Simulation summary

mBEEF predicts that Sr2SnO4 (space group Cmce) (-3% biaxial strain in the (100) plane) has a total energy per atom referenced to zero strain of 22.81 meV per atom and an average in-plane normal stress (+ tensile, − compressive) of -8.256 GPa.
DFT (r2SCAN) gives Y2ScCu6 (space group P6/mmm) a bulk modulus K of 90 GPa.
r2SCAN+rVV10 predicts that monoclinic C4H3AgN2O (space group P2_1/c) has a number of electrons in occupied 4d states per Ag atom of 9.8, a DOS-weighted average of E − E_VBM over occupied Ag 4d states of -2.24 eV, a number of electrons in occupied 2p states per C atom of 2.4, a DOS-weighted average of E − E_VBM over occupied C 2p states of -5.86 eV, a number of electrons in occupied 2p states per O atom of 4.7 and a DOS-weighted average of E − E_VBM over occupied O 2p states of -3.52 eV.
hybrid DFT (HSE06) gives cubic MnRh2Ga (space group Fm-3m) (under uniaxial strain of +1.5% in the [001] direction, other dimensions fixed) a lowest optical-branch frequency at the BZ center (negative for an imaginary mode) of 180.5 cm^-1.
HSE06, on the structure from r2SCAN+U, of the electrons alone, at long wavelengths gives MgCr2O4 (space group Fd-3m) a Δn of 0.000 and a refractive index (RI) of 1.996. In experiments on it, the refractive index is 2 (picrochromite, cubic, at 589 nm).
DFT (r2SCAN) gives orthorhombic ErAsSe (space group Pnma) an imaginary dielectric function ε_2 (interband only) at 3 eV of 5.9 and an imaginary dielectric function ε_2 (interband only) at 5 eV of 10.
B3PW91 predicts that tetragonal barium lithium orthosilicate (Li2BaSiO4) (space group I-42m) has an onset of the high-absorption region (α ≥ 10/μm) of 7.882 eV, a reflectance at 589 nm of 6.599 %, a refractive index at 589 nm of 1.691, an extinction coefficient at 589 nm of 0.000, a refractive index at 193 nm of 1.900 and an extinction coefficient at 193 nm of 0.000.
DFT (r2SCAN) gives orthorhombic CuAsSe (space group Pbcn) a minimum site-exchange energy of two unlike atoms of 1.22 eV.
DFT-PBEsol gives CsZnGaF6 (space group P312) a ΔH_f of -2.6 eV per atom.
DFT (r2SCAN) predicts that monoclinic GaAl3N4 (space group Pm) has a shear modulus of 127 GPa and a tensile modulus of 317 GPa.
r2SCAN shifted to the HSE06 gap with spin–orbit coupling predicts that rhombohedral MgHgTe2 (space group R3m) has a n_o(589 nm) of 2.91 and an index of refraction for c-polarized light (589 nm) of 3.02.
DFT (r2SCAN) gives monoclinic ZnGeP (space group C2/m) a V_zz(Zn) of 7.85 ×10²¹ V/m², an EFG asymmetry parameter η at the Zn site of 0.43, an absolute value of eQV_zz/h at the zinc nucleus of 23.2 MHz, a highest Zn NQR frequency of 6.72 MHz, a V_zz(Ge) of 5.50 ×10²¹ V/m² and an EFG asymmetry parameter η at the Ge site of 0.93.
DFT (r2SCAN) gives Sr6YSc(BO3)6 (space group R-3) an elastic stiffness constant C15 of 8.0 GPa.
DFT-PBEsol predicts that trigonal CaMgPd2Ge2 (space group P-3m1) has an elastic constant C33 of 101.1 GPa, an elastic constant C44 of 29.11 GPa, an orientationally averaged unscreened plasma frequency of 5.498 eV, an intraband plasma frequency ω_p (E ∥ ab) of 6.277 eV, an ω_p ∥ c of 3.450 eV and a bulk resistivity × MFP, directional mean of 11.83 10⁻¹⁶ Ω m².
r2SCAN+rVV10 gives tetragonal RbPrSe4 (space group P4/nbm) (remark: 4f levels left out) an energy above the convex hull of 0.0 meV per atom and a ρ of 5.12 g/cm³.
DFT (r2SCAN) predicts that orthorhombic Sr2Cu5Si3 (space group Ibam) has a V_zz(Sr) of 2.07 ×10²¹ V/m², an EFG asymmetry parameter η at the Sr site of 0.44, an absolute value of eQV_zz/h at the strontium nucleus of 15.2 MHz and a highest Sr NQR frequency of 2.50 MHz.